First-principles data

- Ir5Ta (C2/m): r2SCAN+rVV10 volume of the conventional unit cell 174.7 Å³, number of formula units Z 2
- Br2CsH (Cmce): r2SCAN+rVV10 cell volume V 578.4 Å³, number of atoms in the cell 16
- InN4Sc3 (Cmmm): PBE unit-cell volume 190.0 Å³, number of formula units Z 2, volume per atom 11.88 Å³
- BaO6SrV2 (P4/mmm): r2SCAN cell volume V 117.6 Å³, number of formula units Z 1
- BaGaMg14 (Amm2): PET-OMat-S (machine-learned potential) cell volume V (32 atoms) 790.0 Å³
- B2 CuPd (Pm-3m): PET-OMAD-S (machine-learned potential) conventional cell volume 25.97 Å³, number of atoms in the cell 2, volume per atom 12.98 Å³
- AgSb2Sm (P4/nmm): PBEsol unit cell volume (8 atoms) 192.3 Å³
- Rb2In2(Te4O10)(TeO3)2 (P-1): vdW-DF-cx volume of the conventional unit cell (Z = 1) 447.2 Å³, volume per atom 17.20 Å³
- MnAsSe4 (P-1): LDA volume of the unit cell 124.2 Å³, number of atoms in the cell 6
- GaHfNi6 (P4/mmm): PBEsol conventional cell volume (Z = 1) 93.65 Å³
- RuSeZr6 (P-1): PBEsol volume of the unit cell (8 atoms) 168.5 Å³
- Al6Gd2PtSi4 (R-3m): r2SCAN volume of the unit cell (hexagonal axes, 39 atoms) 765.2 Å³, volume per atom 19.62 Å³
- KBaPdF6 (Cm): r2SCAN unit cell volume (18 atoms) 265.9 Å³
- Mg2Pd3Sn (P-3m1): r2SCAN unit cell volume 98.34 Å³, number of atoms in the cell 6
- BrCd2Cl5Cs2 (Cm): PET-MAD-S 1.6 (machine-learned potential) unit cell volume 599.9 Å³, number of formula units Z 2
- Ba2InRbS4 (Ama2): r2SCAN cell volume (Z = 4) 921.6 Å³
- Fe2Na7O6Rb (C2/m): PBE+U conventional cell volume 535.4 Å³, number of atoms in the cell 32, volume per atom 16.73 Å³
- Ga3InS4 (P3m1): PBE+D3(BJ) cell volume 182.4 Å³, number of formula units Z 1
- CuMg2 (Fddd): PET-MAD (a learned potential that was trained on r2SCAN), at its own relaxed structure and not DFT's unit cell volume (Z = 16) 851.5 Å³
- cadmium(II) oxide (Fm-3m): r2SCAN+D4 cell volume V 104.5 Å³, number of formula units Z 4, volume per atom 13.07 Å³
- Ca3LaSn2 (P-3m1): PET-MAD-S 1.6 (machine-learned potential) cell volume (Z = 1) 183.4 Å³
- Hf2ZrS4Se2 (Cm): r2SCAN+D3(BJ) volume of the conventional unit cell (18 atoms) 422.8 Å³
- Li7NpO6 (R3): r2SCAN+U volume of the unit cell (hexagonal axes) 423.4 Å³, number of atoms in the cell 42, volume per atom 10.08 Å³
- B1 potassium iodide: PET-OMAD-S (machine-learned potential) unit-cell volume 343.9 Å³, number of atoms in the cell 8